Computed values

Q: What does DFT-PBEsol give for ZrCaB4C4 (P4/m)?
A: The conventional cell volume is 94.34 Å³, the number of formula units Z is 1 and the volume per atom is 9.434 Å³.

Q: What does DFT (r2SCAN) give for AlCu2NiMn2 (C2/m)?
A: The unit cell volume (Z = 2) is 156.2 Å³.